First-principles data

DFT (r2SCAN) predicts that Mg4RhPd (I422, #97) has a cell volume V of 223.1 Å³ and a number of formula units Z of 2.
DFT (r2SCAN) gives MgBe3Se4 (P-43m, #215) a cell volume V of 155.4 Å³, a number of formula units Z of 1 and a volume per atom of 19.42 Å³.
HSE12s predicts that Pt2CuAl2 (P3m1, #156) has a cell volume V of 78.39 Å³ and a number of atoms in the cell of 5.
r2SCAN+D3 gives KSb4F13 (I4/m, #87) a cell volume V (Z = 2) of 556.6 Å³.
SevenNet-l3i5 (machine-learned potential) gives CeSeF (P63/mmc, #194) a cell volume V (Z = 2) of 121.3 Å³.
DFT (LDA) gives InAl3As2P2 (P3m1) a cell volume V of 178.8 Å³, a number of formula units Z of 1 and a volume per atom of 22.34 Å³.
DFT (r2SCAN) gives alpha-quartz SiO2 (P3221) a cell volume V (9 atoms) of 113.9 Å³ and a volume per atom of 12.66 Å³.
DFT (r2SCAN) gives TiCr5Si2 (P-4m2) a cell volume V (Z = 1) of 94.14 Å³.
DFT (r2SCAN) predicts that Cu4PdO8 (F-43m, #216) has a cell volume V (52 atoms) of 576.5 Å³ and a volume per atom of 11.09 Å³.
DFT (LDA) predicts that K2NaZnF6 (Fm-3m, #225) has a cell volume V (Z = 4) of 526.9 Å³ and a volume per atom of 13.17 Å³.
PET-OMat-S (machine-learned potential) gives LaCrC2 (Amm2, #38) a cell volume V (Z = 2) of 116.2 Å³.
r2SCAN+U gives Li2CrVO4 (P4122, #91) a cell volume V (32 atoms) of 281.9 Å³ and a volume per atom of 8.810 Å³.
HSE03 gives ScAgGa (Imm2, #44) a cell volume V (12 atoms) of 225.1 Å³.
DFT-PBEsol gives Pt4SiGe3 (Pmm2, #25) a cell volume V of 156.9 Å³ and a number of formula units Z of 1.
DFT (r2SCAN) predicts that YPdIn (P-62m, #189) has a cell volume V (Z = 3) of 195.8 Å³.
DFT (r2SCAN) gives La4Re6O19 (I23, #197) a cell volume V of 742.4 Å³ and a number of atoms in the cell of 58.
r2SCAN+rVV10 predicts that Li2CoS2 (P42/nmc) has a cell volume V (10 atoms) of 163.3 Å³.
r2SCAN+rVV10 gives Sr3Sc2O5I2 (I4/mmm) a cell volume V of 470.6 Å³ and a number of formula units Z of 2.
r2SCAN+rVV10 gives C2H6N10 (P-1, #2) a cell volume V (Z = 2) of 331.6 Å³.
hybrid DFT (HSE06) predicts that Rb4K4SeS3 (Pm, #6) has a cell volume V of 405.4 Å³ and a number of formula units Z of 1.
OFR2 gives Ti2Re (P-3m1) a cell volume V of 46.19 Å³ and a number of formula units Z of 1.
DFT (r2SCAN) predicts that B1 CaO has a cell volume V of 110.2 Å³, a number of formula units Z of 4 and a volume per atom of 13.78 Å³.
DFT-PBEsol gives ZrAlSb2 (Amm2) a cell volume V of 177.8 Å³ and a number of formula units Z of 2.
DFT (r2SCAN) predicts that GaSb (R-3m, #166) has a cell volume V (hexagonal axes, Z = 6) of 348.9 Å³.
MACE-MPA-0 (machine-learned potential) gives Li4MoRu3P4 (Amm2, #38) a cell volume V of 376.5 Å³, a number of atoms in the cell of 24 and a volume per atom of 15.69 Å³.
DFT-PBEsol gives NpNi2Sn2 (I4/mmm) a cell volume V of 190.9 Å³, a number of atoms in the cell of 10 and a volume per atom of 19.09 Å³.
DFT-PBEsol predicts that Ag3Pd5 (Imm2, #44) has a cell volume V (16 atoms) of 244.5 Å³.
MS0 gives Ni5PtB6 (Cm, #8) a cell volume V (24 atoms) of 217.1 Å³.
r2SCAN+rVV10 predicts that CsSnS3 (P-1, #2) has a cell volume V of 301.9 Å³ and a number of atoms in the cell of 10.
DFT (r2SCAN) gives LiTcO4 (P21/c, #14) a cell volume V (Z = 4) of 334.3 Å³.
r2SCAN+rVV10 predicts that Sm6Ni15As10 (P63/m) has a cell volume V (62 atoms) of 957.9 Å³.
DFT (r2SCAN) predicts that Hg3Te2Se (Imm2, #44) has a cell volume V of 401.2 Å³, a number of formula units Z of 2 and a volume per atom of 33.43 Å³.